DFT results

Mg3(BO3)2 (space group Pnnm), C_O, Wyckoff site 4g, x = 0.25, y = 0.68, z = 0 / r2SCAN with HSE06 band edges (remark: further charges may be stable) / unpaired electrons (charge +4) 0.00 / unpaired electrons (charge +2) 0.00 / unpaired electrons (charge +1) 1 / unpaired electrons (charge 0) 0.00 / unpaired electrons (charge -1) 1 / unpaired electrons (charge -2) 0.00